DFT results

1. Sc4Mg3Ru (P4/mmm): r²SCAN ωp 3.19 eV, Fermi-surface rms average of vF 3.95 ×10⁵ m/s, interconnect figure of merit ρλ 20.9 ×10⁻¹⁶ Ω m², lowest plasma frequency ωp 2.32 eV, maximum plasma frequency 3.55 eV, ρλ along the most favorable axis 17.9 ×10⁻¹⁶ Ω m²
2. Sc3IrGa5 (Amm2): r²SCAN ε′(633 nm) 5.8, absorptive part ε2 of the complex permittivity for 633 nm light 22